DFT results

Crystal; Space group; System; Functional; Maximum site-projected spin moment [μ_B]; Maximum on-site orbital magnetic moment (absolute value) [μ_B]
monoclinic CoK2F2Br2; C2/m, No. 12; +2% biaxial strain in the (001) plane; PBEsol+SOC; 2.542; 0.192